DFT results

## Ge4Si in Imma, #74
PBE results
cell volume V: 465.8 Å³
number of formula units Z: 4

## LaNaSe2 in R-3m, #166
LDA results
unit cell volume (hexagonal axes, Z = 3): 322.9 Å³

## CsKLuInCl6 in R3
r²SCAN results
unit cell volume (hexagonal axes, 30 atoms): 1003 Å³
volume per atom: 33.45 Å³

## Mo2Zr5 in I4/mmm, #139
r²SCAN results
cell volume V (14 atoms): 288.8 Å³
volume per atom: 20.63 Å³

## Pb3Sn2SeTe4 in R3m
PBEsol results
cell volume (hexagonal axes): 943.3 Å³
number of formula units Z: 3

## ZrHf2CN2 in P3m1, #156
SevenNet-l3i5 (machine-learned potential) results
volume of the conventional unit cell (Z = 1): 73.26 Å³

## CoLaSr2O5 in Ccce, #68
r2SCAN+U results
volume of the unit cell (72 atoms): 1077 Å³

## In4Se3S in P3m1, #156
LDA results
cell volume: 219.2 Å³
number of formula units Z: 1

## RuNiBaAs2 in P4/nmm, #129
r2SCAN+rVV10 results
unit-cell volume: 205.2 Å³
number of atoms in the cell: 10

## Bi2Hg in P6/mmm, #191
PET-OMAD-S (machine-learned potential) results
unit cell volume: 86.35 Å³
number of atoms in the cell: 3
volume per atom: 28.78 Å³

## niobium in Fd-3m, #227
r²SCAN results
volume of the conventional unit cell: 450.2 Å³
number of atoms in the cell: 24

## ZrRuRh2B in P4/mmm
revTPSS results
cell volume: 68.80 Å³
number of atoms in the cell: 5

## TcVBr2Cl4 in C2, #5
r2SCAN+U+rVV10 results
unit-cell volume (Z = 2): 390.9 Å³

## HgAsF7 in P21/c, #14
r2SCAN+rVV10 results
volume of the conventional unit cell (Z = 4): 502.9 Å³

## wurtzite boron arsenide
LAK results
cell volume V (4 atoms): 56.28 Å³
volume per atom: 14.07 Å³

## AuSe3 in Pnma
r2SCAN+rVV10 results
volume of the conventional unit cell (16 atoms): 431.7 Å³
volume per atom: 26.98 Å³

## Tl3ClBr2 in P-3m1, #164
TM results
unit cell volume (Z = 1): 208.6 Å³

## PtRuLaSi2 in P4/nmm, #129
PBEsol results
volume of the conventional unit cell: 175.0 Å³
number of formula units Z: 2

## Sn2Ni3CuAu in Cm, #8
r²SCAN results
unit cell volume (14 atoms): 220.1 Å³
volume per atom: 15.72 Å³

## calcium orthovanadate in C2/m, #12
HSE06 results
conventional cell volume (26 atoms): 340.6 Å³

## neptunium monosulfide in Fm-3m, #225
r²SCAN results
unit cell volume: 176.2 Å³
number of formula units Z: 4
volume per atom: 22.03 Å³

## Pt8Sr3BaGe2Sb6 in Fmm2, #42
SevenNet-l3i5 (machine-learned potential) results
volume of the unit cell: 1875 Å³
number of formula units Z: 4
volume per atom: 23.43 Å³

## lithium metathioborate in I-42d, #122
PBE results
unit cell volume: 238.0 Å³
number of atoms in the cell: 16

## VCeB4 in Cmmm, #65
r²SCAN results
unit cell volume: 251.8 Å³
number of atoms in the cell: 24